| formula | space group | theory | remark | result |
|---|---|---|---|---|
| AgAs2AuCs4 | #12 | r²SCAN+rVV10 | - | cell volume 564.8 Å³; number of formula units Z 2 |
| O14S4Te | #14 | r²SCAN+D4 | - | cell volume (76 atoms) 1014 Å³ |
| AgBi2IrO8 | #65 | r2SCAN meta-GGA | - | cell volume 318.7 Å³; number of atoms in the cell 24; volume per atom 13.28 Å³ |
| BBa2BeLuO6 | #8 | r2SCAN meta-GGA | - | cell volume 302.9 Å³; number of atoms in the cell 22; volume per atom 13.77 Å³ |
| GeLaZr | #139 | r²SCAN+rVV10 | - | cell volume 308.8 Å³; number of atoms in the cell 12 |
| BeFe2Mn4Si2 | #38 | r2SCAN meta-GGA | - | cell volume (Z = 2) 218.3 Å³ |
| HfO2 | C2/m | r2SCAN meta-GGA | - | cell volume 390.9 Å³; number of atoms in the cell 30 |
| Cd4Mg2SSeTe4 | #8 | HSE06 hybrid DFT | - | cell volume 760.2 Å³; number of formula units Z 2 |
| Mg3SSe2 | #9 | r²SCAN+rVV10 | - | cell volume 595.2 Å³; number of atoms in the cell 24 |
| C2NbTa | #164 | DFT (PBEsol) | - | cell volume (4 atoms) 46.27 Å³ |
| GaIn3Sb4 | #215 | DFT-LDA | - | cell volume 258.7 Å³; number of atoms in the cell 8 |
| lillianite (Bi2Pb3S6) | - | HSE06+D3 | - | cell volume 1090 Å³; number of atoms in the cell 44 |
| HfTi2Pd4As4 | Pm | r2SCAN meta-GGA | - | cell volume 188.1 Å³; number of atoms in the cell 11; volume per atom 17.10 Å³ |
| MgP2Rb2S6 | #58 | r²SCAN+rVV10 | - | cell volume 562.8 Å³; number of formula units Z 2 |
| Hf2N5NbZr2 | #8 | PET-OMat-S (machine-learned potential) | - | cell volume (Z = 2) 234.6 Å³ |
| Cu5F2LiNa4O6 | #11 | r2SCAN meta-GGA | - | cell volume 406.1 Å³; number of formula units Z 2 |
| MgRhRuTi | #216 | r2SCAN meta-GGA | - | cell volume 231.6 Å³; number of atoms in the cell 16 |
| La4AuBr5 | C2/m | DFT (PBEsol) | - | cell volume (Z = 2) 654.2 Å³ |
| Co2Pd13Ti5 | #83 | r2SCAN meta-GGA | - | cell volume (20 atoms) 287.8 Å³ |
| WO3 (tungstic oxide) | #7 | HSE06 hybrid DFT | - | cell volume 569.2 Å³; number of formula units Z 10 |
| geikielite (MgTiO3) | R-3 | rigid-ion Morse (force field) | - | cell volume (hexagonal axes, 30 atoms) 317.0 Å³ |
| SrCaMg4Al4N8 | P1 | DFT (PBEsol) | - | cell volume 218.6 Å³; number of atoms in the cell 18 |
| InN | F-43m | r2SCAN meta-GGA | - | cell volume (8 atoms) 125.3 Å³ |
| Cu7Ti | #225 | HSE06 hybrid DFT | doubtful | cell volume 410.4 Å³; number of formula units Z 4 |
| willemite-II trisilicon tetranitride | #220 | MACE-MPA-0+D3(BJ) (machine-learned potential) | - | cell volume 268.2 Å³; number of formula units Z 4 |
| CCr6 | #12 | r2SCAN meta-GGA | - | cell volume 292.6 Å³; number of atoms in the cell 28 |
| La(CN2)F | Cmcm | rev-vdW-DF2 | - | cell volume (20 atoms) 263.4 Å³ |
| B3Ba5HO9 | #20 | r2SCAN meta-GGA | - | cell volume 1193 Å³; number of formula units Z 4; volume per atom 16.57 Å³ |
| H3LiMg | #161 | HISS | - | cell volume (hexagonal axes) 278.3 Å³; number of atoms in the cell 30 |
| AgGaP2Se6 | #163 | r²SCAN+rVV10 | - | cell volume 471.2 Å³; number of formula units Z 2; volume per atom 23.56 Å³ |
| InLaSbSe4Tl | #10 | TM | - | cell volume (8 atoms) 235.7 Å³ |
| Cu6SnZn | #187 | r2SCAN meta-GGA | - | cell volume (8 atoms) 103.7 Å³ |